Within r2SCAN shifted to the HSE06 gap, Na2CuV2O4F6·2H2O [P21/c] is found to have a photon energy at which the direct absorption coefficient reaches 1 μm⁻¹ of 4.09 eV, a calculated optical absorption onset relative to Eg of 0.09 eV, a photon energy at which the direct absorption coefficient reaches 10 μm⁻¹ of 5.49 eV, a direct absorption coefficient at 589 nm of 0.00 per μm and a theoretical maximum power conversion efficiency of a 0.5 μm thick solar cell from direct absorption of 0.0 %.
Within r2SCAN shifted to the HSE06 gap, BaY2F8 [I-42m] is found to have a photon energy at which the direct absorption coefficient reaches 1 μm⁻¹ of 9.31 eV, a calculated optical absorption onset relative to Eg of 0.14 eV, a photon energy at which the direct absorption coefficient reaches 10 μm⁻¹ of 10.19 eV, a direct absorption coefficient at 589 nm of 0.00 per μm and a theoretical maximum power conversion efficiency of a 0.5 μm thick solar cell from direct absorption of 0.0 %.
ordered Rb0.5Li0.5BH4 [Cmc21] was studied in r2SCAN shifted to the HSE06 gap, where its photon energy at which the direct absorption coefficient reaches 1 μm⁻¹ equals 7.63 eV, its calculated optical absorption onset relative to Eg equals 0.53 eV, its photon energy at which the direct absorption coefficient reaches 10 μm⁻¹ equals 8.20 eV, its direct absorption coefficient at 589 nm equals 0.00 per μm and its theoretical maximum power conversion efficiency of a 0.5 μm thick solar cell from direct absorption equals 0.0 %.
Within r2SCAN+rVV10 shifted to the HSE06 gap, C21H18Si [P-1] is found to have a photon energy at which the direct absorption coefficient reaches 1 μm⁻¹ of 4.99 eV, a calculated optical absorption onset relative to Eg of 0.01 eV, a photon energy at which the direct absorption coefficient reaches 10 μm⁻¹ of 5.19 eV, a direct absorption coefficient at 589 nm of 0.00 per μm and a theoretical maximum power conversion efficiency of a 0.5 μm thick solar cell from direct absorption of 0.0 %.
Na2Li8U11W2O44 [P-1] was studied in r2SCAN shifted to the HSE06 gap, where its photon energy at which the direct absorption coefficient reaches 1 μm⁻¹ equals 3.80 eV, its calculated optical absorption onset relative to Eg equals 0.51 eV, its photon energy at which the direct absorption coefficient reaches 10 μm⁻¹ equals 4.23 eV, its direct absorption coefficient at 589 nm equals 0.00 per μm and its theoretical maximum power conversion efficiency of a 0.5 μm thick solar cell from direct absorption equals 0.5 %.
Within r2SCAN+rVV10 shifted to the HSE06 gap, C20H38N2O8 [P-1] is found to have a photon energy at which the direct absorption coefficient reaches 1 μm⁻¹ of 6.39 eV, a calculated optical absorption onset relative to Eg of 0.07 eV, a photon energy at which the direct absorption coefficient reaches 10 μm⁻¹ of 6.48 eV, a direct absorption coefficient at 589 nm of 0.00 per μm and a theoretical maximum power conversion efficiency of a 0.5 μm thick solar cell from direct absorption of 0.0 %.
ZrF4·3H2O [P21/c] was studied in r2SCAN+rVV10 shifted to the HSE06 gap, where its photon energy at which the direct absorption coefficient reaches 1 μm⁻¹ equals 7.42 eV, its calculated optical absorption onset relative to Eg equals 0.01 eV, its photon energy at which the direct absorption coefficient reaches 10 μm⁻¹ equals 7.85 eV, its direct absorption coefficient at 589 nm equals 0.00 per μm and its theoretical maximum power conversion efficiency of a 0.5 μm thick solar cell from direct absorption equals 0.0 %.
Within r2SCAN+rVV10 shifted to the HSE06 gap, RbBe2Br5 [C2] is found to have a photon energy at which the direct absorption coefficient reaches 1 μm⁻¹ of 6.16 eV, a calculated optical absorption onset relative to Eg of 0.09 eV, a photon energy at which the direct absorption coefficient reaches 10 μm⁻¹ of 6.89 eV, a direct absorption coefficient at 589 nm of 0.00 per μm and a theoretical maximum power conversion efficiency of a 0.5 μm thick solar cell from direct absorption of 0.0 %.